First-principles data

| Formula | Symmetry | Functional | Remark | Result | experimental value |
|---|---|---|---|---|---|
| PbTe2 | Pnnm | r²SCAN+rVV10 | - | energy above the ground-state hull 108 meV/atom; cohesive energy 2.92 eV per atom; crystal density 6.68 g/cc; energy of formation including the spin-orbit interaction -0.167 eV per atom | - |
| C22H28Ag2N4O10S2 | P-1 | r²SCAN+rVV10 | - | energy above the ground-state hull 196 meV/atom; cohesive energy 4.69 eV per atom; crystal density 2.00 g/cc | - |
| NaH3As2O7 | C2/m | DFT (r2SCAN) | - | energy above the ground-state hull 0.0 meV/atom; cohesive energy 3.94 eV per atom; crystal density 3.31 g/cc | - |
| C14H14BrF3O2 | P-1 | r²SCAN+rVV10 | - | energy above the ground-state hull 226 meV/atom; cohesive energy 4.78 eV per atom; crystal density 1.79 g/cc | - |
| Na2PoO2(OH)4 | C2/c | r²SCAN+rVV10 | - | energy above the ground-state hull 15 meV/atom; cohesive energy 3.61 eV per atom; crystal density 4.28 g/cc; energy of formation including the spin-orbit interaction -1.161 eV per atom | - |
| Fr2Np3O8(TeO3)2 | P-1 | DFT (r2SCAN) | - | energy above the ground-state hull 0.0 meV/atom; crystal density 6.44 g/cc; energy of formation including the spin-orbit interaction -2.410 eV per atom | - |
| AgV3O8 | P-3m1 | DFT (r2SCAN) | - | energy above the ground-state hull 102 meV/atom; cohesive energy 5.43 eV per atom; crystal density 3.96 g/cc | - |
| CoSbP | Pbca | DFT (r2SCAN) | - | energy above the ground-state hull 43 meV/atom; cohesive energy 3.86 eV per atom; crystal density 7.24 g/cc; energy of formation including the spin-orbit interaction -0.303 eV per atom | - |
| Cs2AuI6Br | I4/mmm | r²SCAN+rVV10 | - | energy above the ground-state hull 46 meV/atom; cohesive energy 2.34 eV per atom; crystal density 5.02 g/cc; energy of formation including the spin-orbit interaction -0.782 eV per atom | - |
| RbBeCl3 | Cmc21 | r²SCAN+rVV10 | - | energy above the ground-state hull 11 meV/atom; cohesive energy 3.73 eV per atom; crystal density 2.65 g/cc | - |
| PbSmCuSe3 | Cmcm | r²SCAN+rVV10 | 4f levels left out | energy above the ground-state hull 14 meV/atom; crystal density 7.43 g/cc; energy of formation including the spin-orbit interaction -1.149 eV per atom | - |
| U2NpN6 | C2/m | DFT (r2SCAN) | - | energy above the ground-state hull 59 meV/atom; cohesive energy 6.31 eV per atom; crystal density 12.08 g/cc; energy of formation including the spin-orbit interaction -1.479 eV per atom | - |
| Sr2ZnSbAs | Cmc21 | r²SCAN+rVV10 | - | energy above the ground-state hull 2 meV/atom; cohesive energy 3.37 eV per atom; crystal density 4.90 g/cc; energy of formation including the spin-orbit interaction -1.085 eV per atom | - |
| alpha-calcium tetrahydroborate | Fddd | DFT (r2SCAN) | - | energy above the ground-state hull 0.0 meV/atom; cohesive energy 3.42 eV per atom; crystal density 1.11 g/cc | Ca(BH4)2 (phase not stated): density = 1.069 g/cm³ |
| TlNpH2Br8 | P-1 | r²SCAN+rVV10 | - | energy above the ground-state hull 45 meV/atom; cohesive energy 2.88 eV per atom; crystal density 4.76 g/cc; energy of formation including the spin-orbit interaction -0.890 eV per atom | - |
| ZrSnO4 | Cmmm | DFT (r2SCAN) | - | energy above the ground-state hull 41 meV/atom; cohesive energy 6.15 eV per atom; crystal density 6.06 g/cc; energy of formation including the spin-orbit interaction -2.760 eV per atom | - |